{"formula": "ScNbO4", "sg": "P21212", "xc": "a fit to the RPA's screening (on r2SCAN's bands)", "inverse range of the screening [Å⁻¹]": 1.43}
{"formula": "Cs2CdTiO4", "sg": "I-4", "xc": "a fit to the RPA's screening (on r2SCAN's bands)", "inverse range of the screening [Å⁻¹]": 1.30}